Calculated properties

r2SCAN+rVV10 predicts that PbSeO$_3$ in P2$_1$/m, no. 11 has a vibrational entropy (50 K) of 24.0 J/(mol K), a vibrational entropy (100 K) of 58.5 J/(mol K), a vibrational entropy (200 K) of 110.0 J/(mol K), a vibrational entropy (298 K) of 148.0 J/(mol K), a vibrational entropy (600 K) of 224.5 J/(mol K) and a vibrational entropy (1000 K) of 285.5 J/(mol K). When PbSeO3 (P21/m) is measured, the standard entropy is 166.09 J/(mol K) (298.15 K).